Simulation summary

compound  symmetry  theory  mean distance from Si to its 4 nearest neighbours [Å]  mean distance from Sn to its 4 nearest neighbours [Å]
Ge8SnSi  Cm  r2SCAN  2.428  2.608